DFT results

At the self-consistent phonons (a learned potential corrected by r2SCAN, on DFT's structure as the potential relaxed it when warm) level, Hg1 N2 Se2 Th2 in P4₂/nmc, #137 (temperature: 300) shows a SCPH phonon free energy at 300 K using a machine-learned potential corrected to r2SCAN of -20.5 meV/atom, a S_vib (300 K, SCPH, r2SCAN-corrected MLIP) of 243.6 J/(mol K) and an onset temperature of phonon stability (SCPH, ML potential corrected to r²SCAN) of 0.0 K.